First-principles data

Compound & Symmetry & Theory & Result \\
\hline
copper nickel telluride CuNiTe2 & P-4m2 & r2SCAN+rVV10 & plasma frequency 4.90 eV; rms Fermi velocity 5.28 ×10⁵ m/s; resistivity times mean free path 11.0 ×10⁻¹⁶ Ω m²; lowest plasma frequency 4.36 eV; highest plasma frequency 5.15 eV; resistivity times mean free path along best axis 9.87 ×10⁻¹⁶ Ω m² \\
Mg2Hf4Zr & Cmmm & DFT (r2SCAN) & plasma frequency 3.41 eV; rms Fermi velocity 3.65 ×10⁵ m/s; resistivity times mean free path 17.2 ×10⁻¹⁶ Ω m²; lowest plasma frequency 2.56 eV; highest plasma frequency 3.88 eV; resistivity times mean free path along best axis 13.2 ×10⁻¹⁶ Ω m² \\
Er-Ag-Pb compound ErAgPb & P-62m & DFT (r2SCAN) & plasma frequency 1.45 eV; rms Fermi velocity 3.96 ×10⁵ m/s; resistivity times mean free path 96.2 ×10⁻¹⁶ Ω m²; lowest plasma frequency 1.20 eV; highest plasma frequency 1.85 eV; resistivity times mean free path along best axis 62.6 ×10⁻¹⁶ Ω m² \\
Sr-Rh-Ir-Ga compound Sr2RhIr3Ga4 & P-4m2 & DFT (r2SCAN) & plasma frequency 3.62 eV; rms Fermi velocity 5.21 ×10⁵ m/s; resistivity times mean free path 20.5 ×10⁻¹⁶ Ω m²; lowest plasma frequency 2.38 eV; highest plasma frequency 4.10 eV; resistivity times mean free path along best axis 16.1 ×10⁻¹⁶ Ω m² \\
Sc8As4S3 & C2/m & DFT (r2SCAN) & plasma frequency 2.87 eV; rms Fermi velocity 3.63 ×10⁵ m/s; resistivity times mean free path 24.4 ×10⁻¹⁶ Ω m²; lowest plasma frequency 2.73 eV; highest plasma frequency 2.99 eV; resistivity times mean free path along best axis 22.2 ×10⁻¹⁶ Ω m² \\
calcium iron cobalt carbide Ca2Fe2Co3C4 & Fmmm & DFT (r2SCAN) & plasma frequency 1.99 eV; rms Fermi velocity 3.21 ×10⁵ m/s; resistivity times mean free path 41.7 ×10⁻¹⁶ Ω m²; lowest plasma frequency 1.72 eV; highest plasma frequency 2.12 eV; resistivity times mean free path along best axis 35.8 ×10⁻¹⁶ Ω m² \\
Ti4NiRu3 & Pmmm & DFT (r2SCAN) & plasma frequency 3.57 eV; rms Fermi velocity 4.49 ×10⁵ m/s; resistivity times mean free path 18.3 ×10⁻¹⁶ Ω m²; lowest plasma frequency 2.57 eV; highest plasma frequency 4.07 eV; resistivity times mean free path along best axis 14.5 ×10⁻¹⁶ Ω m² \\
K5(CN2)3 & Im-3m & DFT (r2SCAN) & plasma frequency 0.88 eV; rms Fermi velocity 0.79 ×10⁵ m/s; resistivity times mean free path 62.6 ×10⁻¹⁶ Ω m²; spin polarisation of current -100 % \\
Mg-Cu-In compound Mg4Cu2In3 & C2/m & DFT (r2SCAN) & plasma frequency 6.24 eV; rms Fermi velocity 10.1 ×10⁵ m/s; resistivity times mean free path 13.3 ×10⁻¹⁶ Ω m²; lowest plasma frequency 5.39 eV; highest plasma frequency 6.67 eV; resistivity times mean free path along best axis 11.5 ×10⁻¹⁶ Ω m² \\
manganese indium oxide Mn5In3O12 & P1 & r2SCAN+U & plasma frequency 1.69 eV; rms Fermi velocity 2.87 ×10⁵ m/s; resistivity times mean free path 53.3 ×10⁻¹⁶ Ω m²; lowest plasma frequency 0.65 eV; highest plasma frequency 2.30 eV; resistivity times mean free path along best axis 28.7 ×10⁻¹⁶ Ω m² \\
Pd3Ge & Immm & DFT (r2SCAN) & plasma frequency 6.07 eV; rms Fermi velocity 7.01 ×10⁵ m/s; resistivity times mean free path 9.68 ×10⁻¹⁶ Ω m²; lowest plasma frequency 5.73 eV; highest plasma frequency 6.55 eV; resistivity times mean free path along best axis 8.23 ×10⁻¹⁶ Ω m² \\
Mn-Cu-Au compound MnCu4Au & Pmmm & DFT (r2SCAN) & plasma frequency 4.12 eV; rms Fermi velocity 5.19 ×10⁵ m/s; resistivity times mean free path 16.3 ×10⁻¹⁶ Ω m²; lowest plasma frequency 3.57 eV; highest plasma frequency 4.45 eV; resistivity times mean free path along best axis 13.5 ×10⁻¹⁶ Ω m² \\
La2Ni4Si3P & P4mm & DFT (r2SCAN) & plasma frequency 4.24 eV; rms Fermi velocity 4.39 ×10⁵ m/s; resistivity times mean free path 13.0 ×10⁻¹⁶ Ω m²; lowest plasma frequency 3.84 eV; highest plasma frequency 4.94 eV; resistivity times mean free path along best axis 11.5 ×10⁻¹⁶ Ω m² \\
manganese rhodium germanide MnRh4Ge2 & R-3m & DFT (r2SCAN) & plasma frequency 4.01 eV; rms Fermi velocity 5.39 ×10⁵ m/s; resistivity times mean free path 17.2 ×10⁻¹⁶ Ω m²; lowest plasma frequency 2.49 eV; highest plasma frequency 4.58 eV; resistivity times mean free path along best axis 13.4 ×10⁻¹⁶ Ω m² \\
Mn-Cu-Au compound MnCu6Au2 & C2/m & DFT (r2SCAN) & plasma frequency 5.53 eV; rms Fermi velocity 6.92 ×10⁵ m/s; resistivity times mean free path 11.7 ×10⁻¹⁶ Ω m²; lowest plasma frequency 5.12 eV; highest plasma frequency 5.77 eV; resistivity times mean free path along best axis 10.8 ×10⁻¹⁶ Ω m² \\
lithium protactinium vanadium selenide Li3Pa3VSe8 & R-3m & DFT (r2SCAN) & plasma frequency 1.03 eV; rms Fermi velocity 1.43 ×10⁵ m/s; resistivity times mean free path 71.1 ×10⁻¹⁶ Ω m²; lowest plasma frequency 0.77 eV; highest plasma frequency 1.14 eV; resistivity times mean free path along best axis 59.0 ×10⁻¹⁶ Ω m² \\
scandium iron ruthenium carbide ScFeRu2C & P4/mmm & DFT (r2SCAN) & plasma frequency 2.80 eV; rms Fermi velocity 3.10 ×10⁵ m/s; resistivity times mean free path 22.2 ×10⁻¹⁶ Ω m²; lowest plasma frequency 2.29 eV; highest plasma frequency 3.61 eV; resistivity times mean free path along best axis 13.9 ×10⁻¹⁶ Ω m² \\
Pd-Zn-In compound Pd6ZnIn & P4/mmm & DFT (r2SCAN) & plasma frequency 5.54 eV; rms Fermi velocity 4.50 ×10⁵ m/s; resistivity times mean free path 8.91 ×10⁻¹⁶ Ω m²; lowest plasma frequency 5.45 eV; highest plasma frequency 5.72 eV; resistivity times mean free path along best axis 8.46 ×10⁻¹⁶ Ω m² \\
hafnium platinum phosphide Hf2PtP2 & P6_3/mmc & DFT (r2SCAN) & plasma frequency 2.82 eV; rms Fermi velocity 4.98 ×10⁵ m/s; resistivity times mean free path 36.0 ×10⁻¹⁶ Ω m²; lowest plasma frequency 2.70 eV; highest plasma frequency 2.87 eV; resistivity times mean free path along best axis 34.2 ×10⁻¹⁶ Ω m² \\
Ca-Mg-Cu compound Ca5MgCu2 & Immm & DFT (r2SCAN) & plasma frequency 3.14 eV; rms Fermi velocity 4.18 ×10⁵ m/s; resistivity times mean free path 22.4 ×10⁻¹⁶ Ω m²; lowest plasma frequency 2.83 eV; highest plasma frequency 3.43 eV; resistivity times mean free path along best axis 19.6 ×10⁻¹⁶ Ω m² \\
Sr-Mg-Pd-Ga compound SrMgPdGa2 & Imm2 & DFT (r2SCAN) & plasma frequency 5.02 eV; rms Fermi velocity 6.36 ×10⁵ m/s; resistivity times mean free path 14.1 ×10⁻¹⁶ Ω m²; lowest plasma frequency 4.53 eV; highest plasma frequency 5.54 eV; resistivity times mean free path along best axis 13.0 ×10⁻¹⁶ Ω m² \\
hexagonal Laves phase HfFe2 & - & DFT (r2SCAN) & plasma frequency 3.22 eV; rms Fermi velocity 3.32 ×10⁵ m/s; resistivity times mean free path 16.8 ×10⁻¹⁶ Ω m²; lowest plasma frequency 2.74 eV; highest plasma frequency 4.01 eV; resistivity times mean free path along best axis 10.9 ×10⁻¹⁶ Ω m² \\
Y-Mg-Pt compound YMgPt & Pnma & DFT (r2SCAN) & plasma frequency 3.66 eV; rms Fermi velocity 4.73 ×10⁵ m/s; resistivity times mean free path 18.8 ×10⁻¹⁶ Ω m²; lowest plasma frequency 2.83 eV; highest plasma frequency 4.32 eV; resistivity times mean free path along best axis 12.5 ×10⁻¹⁶ Ω m² \\
silver chloride Ag5Cl8 & C2/m & r2SCAN+rVV10 & plasma frequency 1.46 eV; rms Fermi velocity 2.21 ×10⁵ m/s; resistivity times mean free path 57.8 ×10⁻¹⁶ Ω m²; lowest plasma frequency 0.41 eV; highest plasma frequency 2.36 eV; resistivity times mean free path along best axis 23.3 ×10⁻¹⁶ Ω m² \\
MgCr2Pd8 & C2/m & DFT (r2SCAN) & plasma frequency 2.73 eV; rms Fermi velocity 2.49 ×10⁵ m/s; resistivity times mean free path 19.7 ×10⁻¹⁶ Ω m²; lowest plasma frequency 2.37 eV; highest plasma frequency 2.89 eV; resistivity times mean free path along best axis 17.4 ×10⁻¹⁶ Ω m² \\
PdCu3Ga3 & P63/m & DFT (r2SCAN) & plasma frequency 6.36 eV; rms Fermi velocity 9.53 ×10⁵ m/s; resistivity times mean free path 11.9 ×10⁻¹⁶ Ω m²; lowest plasma frequency 5.67 eV; highest plasma frequency 7.54 eV; resistivity times mean free path along best axis 8.75 ×10⁻¹⁶ Ω m² \\
barium arsenide Ba4As & Cm & r2SCAN+rVV10 & plasma frequency 1.03 eV; rms Fermi velocity 2.34 ×10⁵ m/s; resistivity times mean free path 117 ×10⁻¹⁶ Ω m²; lowest plasma frequency 0.94 eV; highest plasma frequency 1.13 eV; resistivity times mean free path along best axis 98.3 ×10⁻¹⁶ Ω m² \\
Y-Ir-Al compound YIr2Al4 & Pnma & DFT (r2SCAN) & plasma frequency 3.41 eV; rms Fermi velocity 3.89 ×10⁵ m/s; resistivity times mean free path 18.1 ×10⁻¹⁶ Ω m²; lowest plasma frequency 2.40 eV; highest plasma frequency 4.66 eV; resistivity times mean free path along best axis 10.6 ×10⁻¹⁶ Ω m² \\
Mg-Pd-Ag compound Mg5Pd3Ag & P6_3/mcm & DFT (r2SCAN) & plasma frequency 6.41 eV; rms Fermi velocity 8.98 ×10⁵ m/s; resistivity times mean free path 11.3 ×10⁻¹⁶ Ω m²; lowest plasma frequency 6.11 eV; highest plasma frequency 6.56 eV; resistivity times mean free path along best axis 11.1 ×10⁻¹⁶ Ω m² \\
Y3Cu4Ge2Si2 & Immm & DFT (r2SCAN) & plasma frequency 3.15 eV; rms Fermi velocity 5.99 ×10⁵ m/s; resistivity times mean free path 31.3 ×10⁻¹⁶ Ω m²; lowest plasma frequency 2.39 eV; highest plasma frequency 3.88 eV; resistivity times mean free path along best axis 22.7 ×10⁻¹⁶ Ω m² \\
strontium iridium palladium germanide SrIrPdGe2 & I-4m2 & DFT (r2SCAN) & plasma frequency 4.31 eV; rms Fermi velocity 4.78 ×10⁵ m/s; resistivity times mean free path 13.9 ×10⁻¹⁶ Ω m²; lowest plasma frequency 3.84 eV; highest plasma frequency 4.53 eV; resistivity times mean free path along best axis 11.9 ×10⁻¹⁶ Ω m² \\
yttrium cobalt arsenide YCoAs2 & P4/nmm & DFT (r2SCAN) & plasma frequency 3.68 eV; rms Fermi velocity 4.18 ×10⁵ m/s; resistivity times mean free path 17.6 ×10⁻¹⁶ Ω m²; lowest plasma frequency 1.98 eV; highest plasma frequency 4.28 eV; resistivity times mean free path along best axis 13.5 ×10⁻¹⁶ Ω m² \\